First-principles data

Calculations on Ni3Ir [Imm2] with r2SCAN meta-GGA yield a spectral extent of optical hyperbolicity of 0.00 eV and a mean interband ε″ (800–2500 nm) of 68.

Calculations on Pd6SnSb [P4/mmm] with r2SCAN meta-GGA yield a spectral extent of optical hyperbolicity of 0.00 eV and a mean interband ε″ (800–2500 nm) of 33.

With r2SCAN meta-GGA, we obtain for Ca2IrPt3Al4 [P-4m2] a spectral extent of optical hyperbolicity of 0.00 eV and a mean interband ε″ (800–2500 nm) of 45.

With r2SCAN meta-GGA, we obtain for Ca3InGa3 [C2/m] a spectral extent of optical hyperbolicity of 0.00 eV and a mean interband ε″ (800–2500 nm) of 26.